Calculated properties

compound  space group  method  remark  result
NbPd₂Ti  P4/mmm  AM05  -  unit-cell volume (Z = 1) 61.23 Å³; volume per atom 15.31 Å³
CaAu2  P6/mmm  r²SCAN+rVV10  -  cell volume V (Z = 1) 66.06 Å³
Al₂SSeTe  Cc  r2SCAN  -  unit cell volume 544.8 Å³; number of atoms in the cell 20
NaPF₆ (sodium hexafluorophosphate)  Fm3̄m  r2SCAN  doubtful  unit-cell volume (32 atoms) 458.7 Å³
Sc4Ru2PdZn  R-3m  r2SCAN  -  volume of the unit cell (hexagonal axes, Z = 3) 408.7 Å³
AuCsPRb  Ama2  r²SCAN+D4  -  volume of the unit cell 525.7 Å³; number of formula units Z 4; volume per atom 32.86 Å³
O3-sodium cobalt oxide  -  r2SCAN  -  cell volume V (hexagonal axes, Z = 3) 111.3 Å³
TeCl₄ (tellurium tetrachloride)  C2/c  MS2  -  unit cell volume 2703 Å³; number of formula units Z 16